{"formula": "KRh2ZnAs", "sg": "I4/mmm", "xc": "r2SCAN+rVV10", "magnetic moment [μB/atom]": 0.0}
{"formula": "La(CO3)F (lanthanum fluorocarbonate)", "sg": "P-62m", "xc": "r²SCAN", "magnetic moment [μB/atom]": 0.0}
{"formula": "NiFeOF3", "sg": "P21", "xc": "r2SCAN+rVV10", "magnetic moment [μB/atom]": 0.0}
{"formula": "NaHg2", "sg": "P6/mmm", "xc": "PBEsol", "magnetic moment [μB/atom]": 0.0}
{"formula": "BaMg2F6", "sg": "Fm-3m", "xc": "HSE06", "magnetic moment [μB/atom]": 0.0}
{"formula": "Li2TlLuO4", "sg": "I-4m2", "xc": "r²SCAN", "magnetic moment [μB/atom]": 0.0}
{"formula": "Ba4Bi2Cu2O9", "sg": "Pmmm", "xc": "r²SCAN", "remark": "the magnetic order is undecided", "magnetic moment [μB/atom]": 0.0}